Computed values

Na2HgIn2Cl6 (space group C2/m) / r2SCAN+rVV10 / mean Bader charge (Na) 0.89 e / mean Bader charge (Hg) 0.03 e / mean Bader charge (In) 1.18 e / mean Bader charge (Cl) -0.69 e
Pd9CuBi2 (space group P4/mmm) / DFT (r2SCAN) / mean Bader charge (Pd) -0.19 e / mean Bader charge (Cu) 0.27 e / mean Bader charge (Bi) 0.72 e
BiScMoO6 (space group P-31c, #163) / DFT (r2SCAN) / mean Bader charge (Bi) 2.12 e / mean Bader charge (Sc) 2.10 e / mean Bader charge (Mo) 2.86 e / mean Bader charge (O) -1.18 e
TaWO5 (space group C2/c, #15) / r2SCAN+U / mean Bader charge (Ta) 3.08 e / mean Bader charge (W) 2.95 e / mean Bader charge (O) -1.20 e
Rb2Zn3F8 (space group C2/m, #12) / DFT (r2SCAN) / mean Bader charge (Rb) 0.92 e / mean Bader charge (Zn) 1.50 e / mean Bader charge (F) -0.79 e
Ba3Sb2S7 (space group C2/c, #15) / r2SCAN+rVV10 / mean Bader charge (Ba) 1.50 e / mean Bader charge (Sb) 1.14 e / mean Bader charge (S) -0.97 e
C12H22CoO6 (space group P-1, #2) / r2SCAN+rVV10 / mean Bader charge (Co) 1.47 e / mean Bader charge (H) 0.09 e / mean Bader charge (C) 0.32 e / mean Bader charge (O) -1.22 e
aluminium selenate (space group Pbcn, #60) / DFT (r2SCAN) / mean Bader charge (Al) 2.63 e / mean Bader charge (Se) 3.15 e / mean Bader charge (O) -1.23 e
CoAsO2Cl (space group P2_1/m, #11) / r2SCAN+U / mean Bader charge (Co) 1.38 e / mean Bader charge (As) 1.79 e / mean Bader charge (O) -1.24 e / mean Bader charge (Cl) -0.69 e
Ba2AuGa2 (space group C2/c, #15) / DFT (r2SCAN) / mean Bader charge (Ba) 1.14 e / mean Bader charge (Au) -1.32 e / mean Bader charge (Ga) -0.48 e
CaNbRh (space group P4/nmm, #129) / r2SCAN+rVV10 / mean Bader charge (Ca) 1.13 e / mean Bader charge (Nb) 0.74 e / mean Bader charge (Rh) -1.80 e
Remeika phase Sm3Co4Sn13 / DFT (r2SCAN) / mean Bader charge (Sm) 1.47 e / mean Bader charge (Co) -0.56 e / mean Bader charge (Sn) -0.17 e